orthorhombic AlNbO₄ (aluminium niobate) in Pbcn by r2SCAN meta-GGA => √⟨u_a²⟩ of O at 298 K 0.067 Å, rms vibrational amplitude of O in the b direction at 298 K 0.065 Å, 298 K rms displacement ⟨u_c²⟩^(1/2) of oxygen atoms 0.064 Å
ScTi2Te4 in C2/m by HSE06 hybrid DFT => calculated minimum direct band gap 0.69 eV
(110) tetragonal Ba₂AgInO₄ surface in P4/mmm by r2SCAN meta-GGA => VBM depth below vacuum 5.10 eV
monoclinic CaAuScTe₃ in P2₁/m by r2SCAN+rVV10 => magnitude of CQ(Sc) 5.01 MHz, frequency of the uppermost Sc NQR line 0.968 MHz
SnSb2Te4 in R-3m by r2SCAN+rVV10 => calculated minimum direct band gap 0.34 eV
monoclinic GaAlBAs₃ in Pm, Se on the As site (SeAs) (site 6 of 6), 1/24 substitution by DFT (PBEsol) => lattice constant a 6.659 Å, length of lattice vector b 3.777 Å, c lattice constant 9.298 Å, relative variation of the volume per atom 0.381 %
orthorhombic Ti₄RhN₂ in Cmcm by r2SCAN meta-GGA => absorptive part of the interband relative permittivity at 3 eV 14, absorptive part of the interband relative permittivity at 5 eV 10
Fe7(AsO4)6 in P-1 by r2SCAN+U shifted to the HSE06 gap => refractive index in the long-wavelength limit 1.95, high-frequency dielectric constant 3.82, RI at 589 nm 2.01, optical birefringence (λ → ∞) 0.039, birefringence value (Δn) at λ = 589 nm 0.069, photon energy at which the direct absorption coefficient reaches 1 μm⁻¹ 2.57 eV
triclinic C₁₀H₁₆F₆N₁₀O₂Si in P-1 by r2SCAN meta-GGA => electronic band gap at the r2SCAN level without SOC 3.76 eV
orthorhombic Hg₂ZnS₃ in Cmc2₁ by r2SCAN + SOC (remark: The undoped crystal's own electrons and holes change the coefficient by 10 μV/K or more up to 10¹⁸ per cm³ at 600 K and up to 10¹⁹ at 900 K, and the second set's often at heavier doping and lower temperature too. Those values, of which some even have their sign reversed, hang on the gap, and on giving electrons and holes the same relaxation time. r2SCAN usually makes a gap too narrow. HSE06 gives these bands a gap of 1.25 eV) => thermopower S (undoped, T = 600 K) -422 μV K⁻¹, thermopower S (undoped, T = 900 K) -274 μV K⁻¹
rhombohedral Sc₃AuN in R-3c by r2SCAN meta-GGA => mean net atomic charge of Sc from Bader analysis 1.61 e, mean net atomic charge of Au from Bader analysis -2.81 e, mean net atomic charge of N from Bader analysis -2.01 e
orthorhombic Sr₂MgZrS₅ in Cmc2₁ by r2SCAN meta-GGA => pressure coefficient of the band gap dE_g/dP -89.2 meV/GPa, calculated volume deformation potential of the band gap aV 3.30 eV, calculated dE_g^dir/d ln V 2.93 eV, hydrostatic bulk modulus 37.0 GPa
triclinic NaTiSi₂O₆ in P-1, T = 300 K by r2SCAN+U => median phonon mean free path for heat conduction 21 nm, thermal-conductivity-weighted median phonon group velocity 3.8 km/s, median phonon scattering time for heat-carrying modes 5.2 ps
Cs2LaNpSe4 in P-3m1 by r2SCAN+rVV10 => Np-site μ_spin magnitude (incl. SOC) 3.62 μB, total ms (with SOC) 3.88 μB per formula unit
rhombohedral CsUBr₆ (cesium hexabromouranate(V)) in R-3m by r2SCAN+U => U-site μ_spin magnitude (incl. SOC) 1.13 μB
half-Heusler TmPtSb by r2SCAN meta-GGA => B0 114 GPa
chalcopyrite MgSnAs₂ in I-42d, Fe on the Sn site (FeSn) by r2SCAN+rVV10 with HSE06 band edges => number of unpaired spins in charge state 0 4, number of unpaired spins in charge state -1 5
D019 Fe₃Ge in P6₃/mmc by RPA@PBEsol (remark: doubtful: it includes the strain energy of another functional's geometry) => formation energy from the elements -0.10 eV atom⁻¹
SrZrO3 in Imma by r2SCAN meta-GGA => formation energy from the elements -3.59 eV atom⁻¹; vs experiment: SrZrO3 (Pnma): formation enthalpy -422.6 kcal/mol (298 K)
film of tetragonal AlGaAs₂ (100) [zincblende (110)] on trigonal Se (10-10) by r2SCAN+rVV10 => ideal work of separation 0.537 J/m², minimum interfacial distance 2.39 Å, potential step due to the interface dipole 0.368 eV
tetragonal AgAuO₂ in I4₁22 by r2SCAN meta-GGA => absorptive part of the interband relative permittivity at 0.5 eV 22, absorptive part of the interband relative permittivity at 0.75 eV 20, absorptive part of the interband relative permittivity at 1 eV 19, absorptive part of the interband relative permittivity at 1.25 eV 7.3, absorptive part of the interband relative permittivity at 1.5 eV 6.7, absorptive part of the interband relative permittivity at 2 eV 4.9
monoclinic Ga₂Al₃O₈ in C2/m by r2SCAN meta-GGA (remark: may be too low, without LO-TO splitting) => maximum phonon frequency 786 cm⁻¹
tetragonal SrAg₁₂ in I4/mmm by r2SCAN meta-GGA => hyperbolic bandwidth 0.00 eV, average imaginary part of the interband relative permittivity (800–2500 nm) 40
Cu/N-terminated diamond (110) Schottky junction by r2SCAN with HSE06 band edges (remark: this method failed its lab check) => electron injection barrier 2.54 eV, hole injection barrier 2.75 eV
monoclinic MoSb₂Se in P2₁/c by r2SCAN meta-GGA => formation energy from the elements -0.31 eV atom⁻¹
monoclinic Cu₆Zn₃Al in P2₁/m by r2SCAN meta-GGA => Cu 3d electron count per atom (filled states) 9.8, copper 3d band centre (filled states only, Fermi level at zero) -3.46 eV, Zn 3d electron count per atom (filled states) 10, zinc 3d band centre (filled states only, Fermi level at zero) -7.80 eV, Al 3p electron count per atom (filled states) 2.9, aluminum 3p band centre (filled states only, Fermi level at zero) -4.21 eV
monoclinic Na₂Sb₄O₇ in C2/c, T = 300 K by r2SCAN meta-GGA => phonon frequency below which 50% of the heat is carried 29 cm⁻¹, phonon frequency below which 90% of the heat is carried 167 cm⁻¹
orthorhombic Ra₃PuSe₇ in Imm2 by r2SCAN+rVV10 => energy above the hull (EAH) 23 meV/atom, E_coh 4.22 eV atom⁻¹, crystal density 6.88 g/cm³, ΔEf with SOC -1.707 eV atom⁻¹
wurtzite MgTe in P63mc, +1.8% shear strain between [1-100] and [11-20] by WC => calculated energy gap 2.33 eV; vs experiment: unstrained MgTe (β, wurtzite, P63mc): band gap 3.49 eV (direct)
monoclinic WBr₂Cl₂ in C2/m by r2SCAN+U+rVV10 => electric field gradient Vzz at W 33.5 ×10²¹ V/m², asymmetry parameter η of the W EFG tensor 0.69, electric field gradient Vzz at Br -32.6 ×10²¹ V/m², asymmetry parameter η of the Br EFG tensor 0.25, magnitude of CQ(Br) 243 MHz, frequency of the uppermost Br NQR line 123 MHz
Sr5MnS6 in C2/m by r2SCAN+rVV10 => bulk modulus divided by modulus of rigidity 1.66, longitudinal speed of sound 5.27 km/s, transverse acoustic velocity 3.04 km/s, mean sound velocity vm 3.38 km/s, θD 342 K, minimum phonon thermal conductivity 0.73 W/(m K)
Pd (001)–tetragonal zirconia-type ZrO₂ (101) interface by r2SCAN+rVV10 (remark: this method failed a lab check: a work of adhesion's change between two substrates) => ideal work of separation 1.36 J/m², Wad (capped at 2γ_metal) 1.36 J/m², contact angle 110 deg